We ran PET-OMat-S (machine-learned potential) on orthorhombic Mn$_2$CoIrSi$_2$ (space group Pmc2$_1$) and found that its unit-cell volume (12 atoms) is 155.8 Å³ and its volume per atom is 12.98 Å³.